Simulation summary

When FeSi-type RuSi (space group P213) is calculated with LDA, the unit-cell volume is 102.0 Å³, the number of atoms in the cell is 8 and the volume per atom is 12.75 Å³.
When Al4P3Sb (space group R3m) is calculated with PET-OMAD-S (machine-learned potential), the volume of the unit cell (hexagonal axes) is 535.8 Å³ and the number of formula units Z is 3.
We ran PET-MAD-S 1.6 (machine-learned potential) on orthorhombic HfNb2 (space group Cmcm, No. 63) and found that its unit cell volume is 234.0 Å³ and its number of formula units Z is 4.
When tetragonal IrNiCuAl3 (space group P4mm, No. 99) is calculated with PBEsol, the cell volume is 75.91 Å³ and the number of formula units Z is 1.
When trigonal Sr2CaS3 (space group P-3m1, No. 164) is calculated with PBEsol, the unit cell volume is 151.4 Å³ and the number of formula units Z is 1.
When orthorhombic Na2CrS2 (space group Cmc21, No. 36) is calculated with r2SCAN, the volume of the unit cell (Z = 4) is 413.8 Å³.
When Sc3Fe2Si4 (space group C2/m) is calculated with r2SCAN, the cell volume (18 atoms) is 282.8 Å³ and the volume per atom is 15.71 Å³.
We ran PBEsol on NiAs-type ScTe (space group P63/mmc, No. 194) and found that its cell volume (Z = 2) is 98.16 Å³ and its volume per atom is 24.54 Å³.
When CsGeI3 (space group P21/m) is calculated with PBE, the volume of the conventional unit cell (Z = 2) is 493.5 Å³.
When cubic YRh2Pb (space group Fm-3m, No. 225) is calculated with PBEsol, the cell volume V (16 atoms) is 292.6 Å³.
We ran MACE-MPA-0 (machine-learned potential) on Pb5SSe2Te2 (space group R3m) and found that its unit-cell volume (hexagonal axes, 30 atoms) is 948.8 Å³.
When ilmenite-type NiTiO3 is calculated with rigid-ion Morse (force field), the cell volume V (hexagonal axes, 30 atoms) is 311.8 Å³ and the volume per atom is 10.39 Å³.
We ran MACE-MPA-0 (machine-learned potential) on hexagonal Zr6SnBi2 (space group P-62m, No. 189) and found that its unit cell volume is 210.4 Å³ and its number of atoms in the cell is 9.
When monoclinic C12H10S2 (space group P21/c, No. 14) is calculated with rVV10, the cell volume (Z = 2) is 527.6 Å³.
We ran HSE06 on AgZnAlSe3 (space group P1) and found that its unit cell volume (6 atoms) is 145.8 Å³.
When rhombohedral Sr7CaP4 (space group R3m, No. 160) is calculated with PET-MAD-S 1.6 (machine-learned potential), the unit cell volume (hexagonal axes) is 1473 Å³ and the number of atoms in the cell is 36.